Within PBEsol, ScMoBC (space group Cmcm, No. 63) is found to have a total magnetic moment per formula unit of 0.00 μB.
Within r2SCAN, Sm3ZnC (space group Pm-3m, No. 221) (remark: 4f moments left out) is found to have a total magnetic moment per formula unit of 0.57 μB.
As2Se2O7 (space group Imm2) was studied in HSE06+D3, where its total magnetic moment per formula unit equals 0.00 μB.
Within PBE, TiZr2Al (space group R-3m, No. 166) is found to have a total magnetic moment per formula unit of 0.00 μB.
Mn3Sb2 (space group Ibam, No. 72) was studied in r2SCAN, where its total magnetic moment per formula unit equals 5.02 μB.
Li2Zn2Se3 (space group R-3m) was studied in HSE06+D3, where its total magnetic moment per formula unit equals 0.00 μB.
Hf2TiNbN4 (space group R-3m, No. 166) was studied in r2SCAN, where its total magnetic moment per formula unit equals 0.00 μB.
CeYAu4In2 (space group P4/mmm, No. 123) was studied in PBEsol (remark: doubtful; another spin order may be lower), where its total magnetic moment per formula unit equals 0.64 μB.
RbNaLiNiO2 (space group I-4m2) was studied in r2SCAN (remark: another spin order may be lower), where its total magnetic moment per formula unit equals 1.00 μB.
NiCrO4 (space group Cmcm) was studied in PBEsol (remark: other calculations of this phase find no net moment), where its total magnetic moment per formula unit equals 2.00 μB.
Within r²SCAN+U, Cu2Te2O5Cl2 (space group P-4, No. 81) is found to have a total magnetic moment per formula unit of 0.00 μB.
Within r²SCAN+rVV10, Zr2TiI6 (space group P-3m1, No. 164) is found to have a total magnetic moment per formula unit of 0.00 μB.